Computed values

At the r2SCAN level, tetragonal Al1 Ni6 Ti1 (P4/mmm, No. 123) shows a magnetic moment per formula unit of 0.00 μB.
At the HSE06 level, Cs2SnF6 (P-3m1) shows a magnetic moment per formula unit of 0.00 μB.
At the r2SCAN level, BaLa2CoS5 (I4/mcm) shows a magnetic moment per formula unit of 0.00 μB.
At the r2SCAN level, orthorhombic Ag1 Co1 F3 (Imma, No. 74) shows a magnetic moment per formula unit of 0.00 μB.